Simulation summary

a (103)-oriented HfTi2N3 surface in Immm, No. 71 was studied in r2SCAN meta-GGA (remark: on (103), next to Hf and N), where its barrier to splitting adsorbed H2 in r2SCAN equals 0.63 eV, its barrier to splitting gaseous H2 in r2SCAN equals 0.5 eV, its energy of H2's fragments side by side in r2SCAN equals 0.22 eV and its transition-state energy for splitting H2 in r2SCAN equals 0.50 eV.